First-principles data

Ba₂Pd₆As₅ (I4/mmm) | r²SCAN | volume of the unit cell: 550.2 Å³ | number of formula units Z: 2